With r²SCAN+rVV10, we obtain for La₂ThO in #129 a bulk elastic modulus of 55 GPa.

With DFT-r2SCAN, we obtain for Hf2Co6B in Fm-3m a bulk elastic modulus of 222 GPa.

Calculations on Sb₈Se₉S₃ in #2 with r²SCAN+rVV10 yield a bulk elastic modulus of 26 GPa.

With DFT-r2SCAN, we obtain for Ca₂Ir₂Si₂B in #12 a bulk elastic modulus of 102 GPa.

With DFT-r2SCAN, we obtain for CuAl₈ in #139 a bulk elastic modulus of 100 GPa.

With DFT-r2SCAN, we obtain for Ni₂Si in #63 a bulk elastic modulus of 222 GPa. In the lab, Ni2Si (Pbnm, Pnma) shows a bulk modulus of 147 GPa (third-order Birch-Murnaghan fit to 75 GPa, X-ray diffraction).

Calculations on YbPo in #225 with DFT-r2SCAN yield a bulk elastic modulus of 37 GPa.

With DFT-r2SCAN, we obtain for Ta₂CN in #123 a bulk elastic modulus of 347 GPa.

Calculations on Zr₃Ru₄Bi in #229 with r²SCAN+rVV10 yield a bulk elastic modulus of 194 GPa.

Calculations on Na6Zn(SO4)4·2H2O in P-1 with r²SCAN+rVV10 yield a bulk elastic modulus of 48 GPa.

With r²SCAN+rVV10, we obtain for La₃ScSb₅ in #193 a bulk elastic modulus of 64 GPa.

With DFT-r2SCAN, we obtain for Pd₆In₂As in #189 a bulk elastic modulus of 142 GPa.

Calculations on ZrAlNi₆ in #123 (same cell size and shape as ZrCoNi₆) with MACE-MPA-0 (machine-learned potential) yield a bulk elastic modulus of 186 GPa.

With DFT-r2SCAN, we obtain for Zr₃Rh₂PtAl₃ in #189 a bulk elastic modulus of 162 GPa.

Calculations on Ru₃Os in #194 with DFT-PBEsol yield a bulk elastic modulus of 370 GPa.

With DFT-r2SCAN, we obtain for LaRu₂PN in #63 a bulk elastic modulus of 200 GPa.

With DFT-r2SCAN, we obtain for LuScAl₄S₈ in #12 a bulk elastic modulus of 82 GPa.

With r²SCAN+rVV10, we obtain for Cu₂HgGeSe₂S₂ in #5 a bulk elastic modulus of 73 GPa.

Calculations on Ca₅Ir₁₉P₁₂ in #189 with DFT-r2SCAN yield a bulk elastic modulus of 218 GPa.

Calculations on V₂Mo₂Al in #12 with DFT-r2SCAN yield a bulk elastic modulus of 192 GPa.

Calculations on Sc₃ZrO in #160 with DFT-r2SCAN yield a bulk elastic modulus of 86 GPa.

Calculations on NiPdSn2 in Pmc21 with DFT-r2SCAN yield a bulk elastic modulus of 101 GPa.

With DFT-r2SCAN, we obtain for Co₂Ni₂Ga in #166 a bulk elastic modulus of 187 GPa.

Calculations on Ag₂HgSiS₂Se₂ in #42 with PET-OMat-S (machine-learned potential) yield a bulk elastic modulus of 47 GPa.

Calculations on HfZrN₂ in #187 with MACE-MPA-0 (machine-learned potential) yield a bulk elastic modulus of 249 GPa.

With DFT-r2SCAN, we obtain for MnCo5Al4 in P4/mmm a bulk elastic modulus of 183 GPa.

With r²SCAN, Reuss's bound at 300 K, we obtain for cubic Sc₂O₃ a bulk elastic modulus of 175 GPa. In experiments on it, the bulk modulus is 154 GPa.

With DFT-r2SCAN, we obtain for La₃Mg₄Ni₄ in #71 a bulk elastic modulus of 59 GPa.

Calculations on CuMnTeO₆ in #102 with r²SCAN+U yield a bulk elastic modulus of 192 GPa.

Calculations on C10H20CdN10O10 in P-1 with r²SCAN+rVV10 yield a bulk elastic modulus of 25 GPa.

With SevenNet-l3i5 (machine-learned potential), we obtain for NbCrB₃ in #12 ((2+2) SL) a bulk elastic modulus of 285 GPa.

Calculations on Sc₆Ga₂Al in #71 with DFT-r2SCAN yield a bulk elastic modulus of 73 GPa.